Calculated properties

With r2SCAN, we obtain for Cu4ZnSn (space group F-43m) a smallest copper–copper separation d_min of 2.43 Å, a dNN(Cu–Zn) of 2.86 Å and a dNN(Cu–Sn) of 2.87 Å.
Calculations on CsEuAg2Te4 (space group P4mm) with r2SCAN+rVV10 yield a dNN(Ag–Te) of 2.81 Å, a smallest tellurium–tellurium separation d_min of 3.17 Å, a dNN(Eu–Te) of 3.32 Å and a dNN(Cs–Te) of 3.73 Å.
With r2SCAN, we obtain for rhombohedral Y₈SiP₃Se₄ (space group R-3m, #166) a dNN(Y–P) of 2.80 Å, a dNN(Y–Si) of 2.81 Å and a dNN(Y–Se) of 2.95 Å.
Calculations on LiScNiSn (space group F-43m) with r2SCAN yield a dNN(Li–Sc) of 2.72 Å, a dNN(Li–Sn) of 2.72 Å and a dNN(Sc–Ni) of 2.72 Å.